First-principles data

r²SCAN run on InBaGe2 (Pnma, orthorhombic) finished: V_zz at the Ba nucleus = -2.57 ×10²¹ V/m², η_Q(Ba) = 0.44, magnitude of the Ba quadrupole coupling constant = 14.7 MHz, frequency of the uppermost Ba NQR line = 7.56 MHz, V_zz at the In nucleus = -10.8 ×10²¹ V/m², η_Q(In) = 0.23
r²SCAN run on Fe5TaHf2B2 (P4/mbm, tetragonal) finished: V_zz at the Hf nucleus = 7.55 ×10²¹ V/m², η_Q(Hf) = 0.50, magnitude of the Hf quadrupole coupling constant = 616 MHz, frequency of the uppermost Hf NQR line = 128 MHz, V_zz at the Ta nucleus = -4.78 ×10²¹ V/m², η_Q(Ta) = 0.00
r²SCAN run on Cu3Hf (Pmmn, orthorhombic) finished: V_zz at the Hf nucleus = 11.6 ×10²¹ V/m², η_Q(Hf) = 0.73, magnitude of the Hf quadrupole coupling constant = 949 MHz, frequency of the uppermost Hf NQR line = 192 MHz
r²SCAN run on ZrPd5Zn (P4/mmm) finished: V_zz at the Zr nucleus = -1.36 ×10²¹ V/m², η_Q(Zr) = 0.00, magnitude of the Zr quadrupole coupling constant = 5.80 MHz, frequency of the uppermost Zr NQR line = 1.74 MHz, V_zz at the Zn nucleus = -1.43 ×10²¹ V/m², η_Q(Zn) = 0.00
r²SCAN+rVV10 run on UPaPbS6 (P-31c, trigonal) finished: V_zz at the Pb nucleus = -0.084 ×10²¹ V/m², η_Q(Pb) = 0.00, V_zz at the S nucleus = 2.81 ×10²¹ V/m², η_Q(S) = 0.26, magnitude of the S quadrupole coupling constant = 4.72 MHz, frequency of the uppermost S NQR line = 2.39 MHz
r²SCAN run on VMg2BiO6 (Cmcm, orthorhombic) finished: V_zz at the Bi nucleus = -37.8 ×10²¹ V/m², η_Q(Bi) = 0.27, magnitude of the Bi quadrupole coupling constant = 386 MHz, frequency of the uppermost Bi NQR line = 64.0 MHz, V_zz at the Mg nucleus = 1.46 ×10²¹ V/m², η_Q(Mg) = 0.54
r²SCAN run on Cu2Hf (P6/mmm, hexagonal) finished: V_zz at the Hf nucleus = 10.4 ×10²¹ V/m², η_Q(Hf) = 0.00, magnitude of the Hf quadrupole coupling constant = 851 MHz, frequency of the uppermost Hf NQR line = 182 MHz, V_zz at the Cu nucleus = 6.62 ×10²¹ V/m², η_Q(Cu) = 0.00
r²SCAN run on PdRaO3 (P63/mmc, hexagonal) finished: V_zz at the Ra nucleus = 33.6 ×10²¹ V/m², η_Q(Ra) = 0.00, V_zz at the O nucleus = -13.9 ×10²¹ V/m², η_Q(O) = 0.05, magnitude of the O quadrupole coupling constant = 8.59 MHz, frequency of the uppermost O NQR line = 2.58 MHz